[HSE06] Rb6SrBr8 (R-3, no. 148): calculated minimum direct band gap = 5.35 eV, calculated E_gap with SO coupling = 5.19 eV, calculated minimum vertical band gap in the presence of SOC = 5.19 eV
[r2SCAN+rVV10] NiMnF8 (P21212): calculated minimum direct band gap = 1.27 eV
[HSE06] LiTlPb2Br6 (R3, no. 146): calculated minimum direct band gap = 3.44 eV, calculated E_gap with SO coupling = 2.48 eV, calculated minimum vertical band gap in the presence of SOC = 2.52 eV
[HSEsol] Sr2SnSiN4 (P2_1, no. 4): calculated minimum direct band gap = 3.79 eV, crystal density = 5.43 g/cm³, formation energy with respect to competing phases = 43 meV/atom
[r2SCAN] Cs2BeF4 (Pnma): calculated minimum direct band gap = 7.91 eV
[r2SCAN] BaSm2ZnO5 (Pnma) (remark: 4f levels left out): calculated minimum direct band gap = 3.53 eV
[HSE06] LiAc2MoO6 (P21/c): calculated minimum direct band gap = 1.50 eV
[HSE06] AuS2Br2 (P-1): calculated minimum direct band gap = 1.31 eV, calculated E_gap with SO coupling = 1.26 eV, calculated minimum vertical band gap in the presence of SOC = 1.33 eV
[HSE06] Sc2WH6 (Fm-3m, no. 225): calculated minimum direct band gap = 1.58 eV, calculated E_gap with SO coupling = 1.48 eV, calculated minimum vertical band gap in the presence of SOC = 1.48 eV
[r2SCAN+U+rVV10] CoBr2·2H2O (C2/m): calculated minimum direct band gap = 2.94 eV
[HSE06] NiMnIO6 (C2/c, no. 15): calculated minimum direct band gap = 1.33 eV, calculated E_gap with SO coupling = 1.24 eV
[HSE06] C22H16CoN14S2 (P-1): calculated minimum direct band gap = 3.53 eV